| Compound | Symmetry | Theory | Result |
|---|---|---|---|
| La2CoAlO6 | P4/mmm, tetragonal | PBE | conventional cell volume 111.8 Å³; number of formula units Z 1 |
| Mo6IrAl | Pm-3, cubic | r2SCAN+SOC | cell volume V 122.1 Å³; number of atoms in the cell 8; volume per atom 15.26 Å³ |
| Y2AgSn | P21/m | r²SCAN | unit-cell volume 210.5 Å³; number of formula units Z 2 |
| InF3 | Pnma, orthorhombic | PBEsol | cell volume V (Z = 4) 184.4 Å³ |
| AlVTe2O8 | P21/c | r2SCAN+D4 | volume of the conventional unit cell 613.4 Å³; number of atoms in the cell 48; volume per atom 12.78 Å³ |
| L10 PtZn | - | PBE | unit cell volume 29.18 Å³; number of atoms in the cell 2; volume per atom 14.59 Å³ |
| InBi | P4/nmm | PET-OMat-S (machine-learned potential) | cell volume V (4 atoms) 125.7 Å³; volume per atom 31.42 Å³ |
| CuNbO3 | C2/m, monoclinic | HSE06 | unit-cell volume 562.0 Å³; number of formula units Z 8 |
| NaCuMnTe2 | P6_3/mmc, hexagonal | r²SCAN | volume of the conventional unit cell (Z = 4) 512.8 Å³; volume per atom 25.64 Å³ |
| Er3Ni2Ga4 | C2/m, monoclinic | r²SCAN | cell volume V (Z = 4) 651.6 Å³ |
| WSe2O | P4/mmm | r²SCAN | unit-cell volume 92.18 Å³; number of atoms in the cell 4; volume per atom 23.05 Å³ |
| C12H12Br2Cl2AgN2 | P-1, triclinic | HSE06+D3(BJ) | cell volume 382.8 Å³; number of atoms in the cell 31 |
| ZrGeSi4N8 | F-43m | PBEsol | cell volume V 528.4 Å³; number of atoms in the cell 56 |
| B2 ScCu | - | rVV10 | volume of the unit cell (Z = 1) 34.68 Å³; volume per atom 17.34 Å³ |
| RuMo | P3m1, trigonal | PBE | cell volume (6 atoms) 89.11 Å³ |
| Nb5S4 | I4/m, tetragonal | PET-OMat-S (machine-learned potential) | unit cell volume (18 atoms) 315.5 Å³ |
| TiSiO4 | Cc, monoclinic | PBE+U | conventional cell volume (48 atoms) 939.3 Å³ |
| Hf8Fe3Ni | P422 | HSE06 | cell volume 218.0 Å³; number of formula units Z 1; volume per atom 18.16 Å³ |
| YSc4AlN6 | C2/m, monoclinic | PBE | volume of the unit cell 279.7 Å³; number of formula units Z 2; volume per atom 11.66 Å³ |
| HfMoN2 | P4/mmm | r²SCAN | cell volume 43.52 Å³; number of formula units Z 1 |
| Ba2CaS3 | Immm, orthorhombic | PBEsol | volume of the conventional unit cell 346.4 Å³; number of atoms in the cell 12 |
| LaCdGeI | R-3m, rhombohedral | r2SCAN+D3(BJ) | volume of the conventional unit cell (hexagonal axes) 753.1 Å³; number of formula units Z 6; volume per atom 31.38 Å³ |
| ZnTeO3 | Pbca, orthorhombic | r2SCAN+rVV10 | unit cell volume (40 atoms) 561.6 Å³; volume per atom 14.04 Å³ |
| Hf3Al2B4 | R32, rhombohedral | OFR2 | unit cell volume (hexagonal axes, Z = 3) 332.4 Å³ |